Simulation summary

crystal; symmetry; system; method; remark; result; observed
Cu; -; Ge–vacancy pair moving on the Cu sublattice; r2SCAN; -; "migration barrier (in all three dimensions) 0.80 eV; top of the highest hop in which the guest moves 0.58 eV; activation energy of diffusion 1.73 eV; vacancy formation energy 1.18 eV; solute-vacancy binding energy (positive if they attract) 0.25 eV"; Cu (phase not stated): activation energy of diffusion = 185.52 kJ/mol (for Ge, 1113 to 1323 K, radiotracer)
Cu2O; Pn-3m; P migration by the interstitial mechanism, cuprite, charge -1; r2SCAN; "1 of the search's elastic bands or relaxations gave no result, which could hide a lower path; In r2SCAN the search met a form with two or more host atoms on other elements' sites, 1.6 eV under the path's top; The lowest form's or the saddle's largest moves, in the smaller cell and then in HSE06, add up to over 0.8 Å, so HSE06's value is less sure"; migration barrier (in all three dimensions) 1.70 eV; -
C; -; interstitial W (Wᵢ) diffusion, diamond-cubic, net charge 0; HSE06; -; migration barrier (in all three dimensions) 4.22 eV; -
cubic Sc₂O₃; #206; interstitial Ga (Gaᵢ) diffusion, bixbyite, triply positive; HSE06; -; migration barrier (in all three dimensions) 1.48 eV; -
monoclinic ZrO₂; #14; Si–vacancy pair moving on the Zr sublattice, monoclinic, net charge -4; HSE06; -; "migration barrier (within the (0 1 -1) plane) 4.60 eV; top of the highest hop in which the guest moves 4.30 eV"; -
HfZrO4; -; Co migration by the interstitial mechanism, ordered ferroelectric, charge 0, unpaired electrons: 1; CCSD(T) embedded in RPA+; "The program warned of embedding_open_shell_cut; this method missed its lab check"; migration barrier (along [1 0 0]) 1.66 eV; -
cubic GaZnPtPd; #216; interstitial Ga (Gaᵢ) diffusion, path: the easiest; r2SCAN on a learned potential's paths; -; migration barrier 0.27 eV; -
ZnS; F-43m; Na migration by the vacancy mechanism, zinc-blende, on Zn's site, paired with a vacancy of Zn, charge -3; r2SCAN; "The guest and the vacancy have formal charges of one sign, so they may repel, and be kept together only by the definition; In r2SCAN a form with the empty site further from the guest, or the host further rearranged, lies up to 0.3 eV below the lowest compact form; The r2SCAN search in 216 sites also met a path whose top is at only about 0.9 eV"; "migration barrier (in all three dimensions) 1.32 eV; top of the highest hop in which the guest moves 0.20 eV"; -
BN; F-43m; Fe migration by the interstitial mechanism, zinc-blende, charge 0, unpaired electrons: 2; HSE06; -; migration barrier (in all three dimensions) 0.99 eV; -
Nb5Ge3; I4/mcm; Nb migration by the vacancy mechanism, path: the easiest; r2SCAN on a learned potential's paths; -; migration barrier 1.14 eV; -
A15-type V₃Ge; -; vanadium vacancy (Vac_V) diffusion, path: the easiest; r2SCAN on a learned potential's paths; -; migration barrier 0.76 eV; -
TiO2; -; C migration by the vacancy mechanism, rutile, on O's site, paired with a vacancy of O, charge 0; HSE06; "The test that the top is a first-order saddle didn't settle; In earlier runs, with structures that HSE06 relaxed itself, its barrier was 1.49 eV, so r2SCAN's may not suit this or the later methods; this method missed its lab check"; migration barrier (in all three dimensions) 1.62 eV; -
SiC; -; interstitial H (Hᵢ) diffusion, 4H, singly negative; HSE06; this method missed its lab check; migration barrier (within the (0 0 1) plane) 2.50 eV; -
hexagonal Si₃N₄; #176; interstitial Mn (Mnᵢ) diffusion, β-phase, doubly positive, unpaired electrons: 5; HSE06; -; migration barrier (along [0 0 1]) 0.00 eV; -
MgO; -; interstitial B (Bᵢ) diffusion, singly negative, unpaired electrons: 2; HSE06; -; migration barrier (in all three dimensions) 3.10 eV; -
cubic Al₅Y₃O₁₂; #230; interstitial Sn (Snᵢ) diffusion, garnet, doubly positive; r2SCAN; -; migration barrier (in all three dimensions) 0.79 eV; -
Sc2Te3; Fddd; Sc migration by the interstitial mechanism, charge: 3, path: the easiest; r2SCAN+rVV10 on a learned potential's paths; -; migration barrier 1.93 eV; -
ZrSiO4; -; N migration by the vacancy mechanism, zircon-type, on O's site, paired with a vacancy of O, charge -1; RPA+ on r2SCAN's orbitals; "At the highest saddle the closed shell isn't the lowest electronic state; this method missed its lab check"; migration barrier (in all three dimensions) 4.05 eV; -
HfTiO4; P-1; O migration by the vacancy mechanism, charge: -2, path: the easiest; r2SCAN on a learned potential's paths; -; migration barrier 0.59 eV; -
WS2; P63/mmc; He migration by the interstitial mechanism, bulk 2H, charge 0; r2SCAN; -; migration barrier (within the (0 0 1) plane) 0.95 eV; -
Si; -; interstitial O (Oᵢ) diffusion, net charge 0; HSE06; At the highest saddle the closed shell isn't the lowest electronic state; migration barrier (in all three dimensions) 2.77 eV; -
GaSb; -; interstitial Si (Siᵢ) diffusion, doubly positive; HSE06; -; migration barrier (in all three dimensions) 1.48 eV; -
ZnO; -; O vacancy (V_O) diffusion, doubly positive; r2SCAN; not checked against measurements; migration barrier (one hop, over the second shortest distance, 3.24 Å) 1.25 eV; -
trigonal La₂O₃; #164; interstitial Al (Alᵢ) diffusion, hexagonal, singly positive; r2SCAN; The lowest form's or the saddle's largest moves, in the smaller cell and then in HSE06, add up to over 0.8 Å, so HSE06's value is less sure; "migration barrier (within the (0 0 1) plane) 1.10 eV; upper bound on the migration barrier (in all three dimensions) 1.84 eV"; -